Calculations on K2ReBr2Cl4 (No. 139) (transition: Néel) with PBE linear response, Monte Carlo yield a linear-response Néel temperature TN of 30 K.

Calculations on CsFeSnS3 (Fmmm) with r2SCAN linear response, Monte Carlo yield a linear-response Néel temperature TN of 552 K.

Calculations on FeGaAs2 (No. 122) with r2SCAN linear response, Monte Carlo yield a linear-response Néel temperature TN of 612 K.

Calculations on La2NiO4 (No. 139) with r2SCAN linear response, Monte Carlo yield a linear-response Néel temperature TN of 257 K. Experimentally, La2NiO4 (phase not stated) has a Néel temperature of 325 K.

Calculations on Ba2AgFeO4 (P4/mmm) with r2SCAN linear response, Monte Carlo yield a linear-response Néel temperature TN of 461 K.

Calculations on KRuO3 (R-3) (transition: Néel) with r2SCAN linear response, Monte Carlo yield a linear-response Néel temperature TN of 394 K.

Calculations on LiCu3O4 (No. 65) with r2SCAN linear response, Monte Carlo yield a linear-response Néel temperature TN of 278 K.

Calculations on KFeO2 (No. 33) (transition: Néel) with r2SCAN linear response, Monte Carlo yield a linear-response Néel temperature TN of 994 K. Experiment gives KFeO2 (Pbca) a Néel temperature of 983 K.